Calculated properties

We ran r²SCAN on monoclinic N2 S3 Tm4 (C2/m) and found that its electron effective mass is 0.99 electron masses.
When Ti2Mn4Ga3 (C2/m) is calculated with r²SCAN, the largest spin moment within a sphere is 3.50 μB.
When As vacancy in Ba3(AsO4)2 (R-3m) is calculated with HSE06 (remark: further charges may be stable), the transition level above valence band (-3/-5) is 4.50 eV and the transition level below conduction band (-3/-5) is 1.78 eV.
We ran AM05 on tetragonal Ni-Au-In compound NiAu$_{3}$In (I4mm) (biaxially strained by +1% in the (100) plane) and found that its density of states within about 0.2 eV of the Fermi level is 0.570 states/eV per atom.
We ran r2SCAN+rVV10 on amorphous In35Sn35Mg30 oxide (remark: a learned potential made the glass) and found that its electronic dielectric constant is 4.00 and its static dielectric constant is 14.3.
When an orthorhombic Sr$_{2}$Ta$_{2}$O$_{7}$ (010)/cubic Si (110) junction, lattice match 3 is calculated with r2SCAN+rVV10 with HSE06 band edges, the valence offset (film less substrate) is -3.40 eV and the conduction offset (film less substrate) is -0.154 eV.
When triclinic C$_{18}$H$_{8}$CuF$_{4}$N$_{2}$O$_{4}$ (P$\bar{1}$) is calculated with r2SCAN+rVV10, the elastic constant (C44) is 5.8 GPa, the elastic constant (C55) is 6.4 GPa, the elastic constant (C66) is 13.1 GPa, the elastic constant (C14) is -0.8 GPa, the elastic constant (C15) is -3.2 GPa and the elastic constant (C16) is 10.8 GPa.
We ran HSE06 on a (10$\bar{1}$1) slab of AlB$_{2}$ (aluminum boride) (around 10 angstroms thick, outermost aluminum swapped out for manganese) and found that its calculated band gap is 0.0 eV.
When monoclinic C$_{10}$H$_{12}$O$_{4}$S (P2$_{1}$) is calculated with r2SCAN+rVV10, the energy above hull is 203 meV/atom, the cohesive energy is 4.75 eV/atom and the density is 1.50 g/cm³.
When rhombohedral Ag1 Ca1 I1 Se1 (R$\bar{3}$m) is calculated with rVV10 (remark: without LO-TO splitting), the highest zone-center phonon is 223 cm⁻¹.
We ran r²SCAN on monoclinic Sr$_{2}$LaBiO$_{6}$ (strontium lanthanum bismuth oxide) (C2/m) and found that its quadrupole coupling size (La) is 38.1 MHz, its highest NQR line (La) is 8.14 MHz, its field gradient Vzz (Bi) is -3.39 ×10²¹ V/m², its field gradient's asymmetry (Bi) is 0.25, its quadrupole coupling size (Bi) is 34.6 MHz and its highest NQR line (Bi) is 5.74 MHz.
We ran r2SCAN+rVV10 on rhombohedral Bi2 Ge1 Po4 (R$\bar{3}$m) and found that its calculated layer band gap is 0.65 eV, its calculated layer least direct gap is 0.87 eV and its calculated layer band gap with spin-orbit coupling is 0.00 eV.
When rhombohedral ordered Hg$_{0.2}$Cd$_{0.8}$Po (R3m) is calculated with r2SCAN+rVV10, the electrons per atom (filled shells, Hg 5d) is 10, the band centre from the Fermi level (filled shells, Hg 5d) is -6.90 eV, the electrons per atom (filled shells, Cd 4d) is 10, the band centre from the Fermi level (filled shells, Cd 4d) is -8.66 eV, the electrons per atom (filled shells, Po 6p) is 4.9 and the band centre from the Fermi level (filled shells, Po 6p) is -2.10 eV.
We ran HSE06 on hexagonal RbCuS (rubidium copper sulfide) (P6$_{3}$/mmc) and found that its calculated least direct gap is 1.52 eV, its density is 4.22 g/cm³ and its energy above competing phases is 84 meV/atom.
When orthorhombic Y$_{3}$AlC$_{3}$ (yttrium aluminum carbide) (Pmma) is calculated with r2SCAN+SOC (remark: The undoped crystal's own electrons and holes change the coefficient by 10 μV/K or more up to 10²¹ per cm³ at 300 K, up to 10²¹ at 600 K and up to 10²¹ at 900 K, and the second set's often at heavier doping and lower temperature too. Those values, of which some even have their sign reversed, hang on the overlap, and on giving electrons and holes the same relaxation time. r2SCAN can close a real gap. HSE06 gives these bands no gap), the undoped Seebeck coefficient (300 K) is 2 μV/K and the undoped Seebeck coefficient (900 K) is -2 μV/K.
We ran r2SCAN+SOC on orthorhombic Ge1 Hg2 O4 (Fddd) (remark: The undoped crystal's own electrons and holes change the coefficient by 10 μV/K or more up to 10¹⁸ per cm³ at 900 K, and the second set's often at heavier doping and lower temperature too. Those values hang on the gap, and on giving electrons and holes the same relaxation time. r2SCAN usually makes a gap too narrow. HSE06 gives these bands a gap of 2.47 eV) and found that its undoped Seebeck coefficient (a, 900 K) is -672 μV/K, its undoped Seebeck coefficient (b, 900 K) is -770 μV/K and its undoped Seebeck coefficient (c, 900 K) is -802 μV/K.
When rhombohedral Li$_{4}$CaSb$_{2}$ (lithium calcium antimonide) (R$\bar{3}$m) is calculated with r2SCAN+rVV10, the volume is 22 Å³ per atom.
When monoclinic S1 Se1 Zr1 (P2$_{1}$/m) is calculated with r²SCAN, the electronic permittivity by r2SCAN is 9.25.
We ran r²SCAN on hexagonal La$_{2}$PdCuSi$_{2}$ (lanthanum palladium copper silicide) (P$\bar{6}$m2) and found that its electrons per atom (filled shells, Cu 3d) is 9.7, its band centre from the Fermi level (filled shells, Cu 3d) is -3.11 eV, its electrons per atom (filled shells, Si 3p) is 3.2 and its band centre from the Fermi level (filled shells, Si 3p) is -2.05 eV.
We ran r²SCAN on tetragonal NaCr$_{2}$AmO$_{8}$ (sodium chromium americium oxide) (I$\bar{4}$m2) and found that its hole mass (in the ab plane) is 19 m_e and its hole mass (along c) is 7.7 m_e.
When triclinic C$_{14}$H$_{15}$NO$_{2}$S (P$\bar{1}$) is calculated with HSE06, the calculated band gap is 4.2 eV.
When rhombohedral ZnAl$_{10}$O$_{16}$ (zinc aluminum oxide) (R3m) is calculated with r²SCAN (remark: signs depend on the cell's orientation), the ions' part of the Pockels coefficient (r33) is 0.16 pm/V, the ions' part of the Pockels coefficient (r22) is -0.06 pm/V, the ions' part of the Pockels coefficient (r13) is -0.03 pm/V and the ions' part of the Pockels coefficient (r51) is 0.01 pm/V.
When tetragonal Sr$_{2}$GaTaO$_{6}$ (strontium gallium tantalum oxide) (I4/m) is calculated with DD-r2SCANH with spin-orbit coupling, the calculated band gap is 6.6 eV.
When orthorhombic Zr$_{3}$PtC (zirconium platinum carbide) (Cmcm) is calculated with r²SCAN, the bulk modulus is 164 GPa.
When hydrogen in an interstitial position ($\mathrm{H_{i}}$) in orthorhombic MgB$_{7}$ (magnesium boride) (Imma) (growth conditions giving the lowest defect formation energy) is calculated with r2SCAN with HSE06 band edges, the formation energy with Fermi level at valence band top (charge +1) is -0.13 eV and the formation energy with Fermi level at valence band top (charge -1) is 3.92 eV.
We ran HSE06 on conduction electrons in cubic Ge1 In4 S4 (Pa$\bar{3}$) and found that its Seebeck coefficient at 900 K (doping 1e+18 per cm³) is -414 μV/K, its Seebeck coefficient at 900 K (doping 1e+19 per cm³) is -224 μV/K and its Seebeck coefficient at 900 K (doping 1e+20 per cm³) is -77 μV/K.
We ran r²SCAN on hexagonal Al3 Au1 Ni1 Rh1 Zr3 (P$\bar{6}$) and found that its shear modulus is 73.8 GPa, its Young's modulus is 190 GPa, its Poisson ratio is 0.29, its density is 7.65 g/cm³, its hydrostatic bulk modulus is 150 GPa and its universal anisotropy index is 0.54.
When Sr4ZnCdSi4O2S12 (P-4) is calculated with HSE06, the density is 3.163 g/cm³, the mean distance to the nearest neighbour is 2.178 Å, the lattice constant a is 9.452 Å, the lattice constant c is 6.214 Å and the mean distance from the Si site to its first shell of neighbours is 1.671 Å.
We ran r²SCAN on Sc4Pd2In5 (P2/m) and found that its unscreened plasma energy of free electrons is 3.81 eV, its least unscreened plasma energy over polarisations is 2.69 eV, its lowest plasmon is 12.39 eV, its plasmonic quality −ε1/ε2 at 633 nm is 0.27, its sunlight absorbed by an opaque piece is 39 % and its daylight through a 10 nm film is 29 %.
When tetragonal La-Mg-Pt compound La$_{2}$MgPt$_{2}$ (P4/mbm) is calculated with r²SCAN, the interband ε2 (3 eV) is 13 and the interband ε2 (5 eV) is 7.7.
When orthorhombic Mg$_{2}$AuAs (magnesium gold arsenide) (Amm2) is calculated with HSE06, the calculated band gap is 0.0 eV.
We ran r2SCAN shifted to the HSE06 gap on monoclinic CsO$_{2}$ (cesium oxide) (C2/m) and found that its calculated onset above band gap is 0.42 eV, its onset of direct absorption at 10 per μm is 2.50 eV, its direct absorption at 589 nm is 0.00 per μm and its efficiency of an ideal solar cell 0.5 μm thick by direct absorption is 7.0 %.